* CsGaTe2 [C2/c, no. 15], (010) facet: r2SCAN+rVV10 surface ionization energy 4.5 eV
* FePd2Au [R3m, no. 160]: DFT (r2SCAN) volume 15 Å³/atom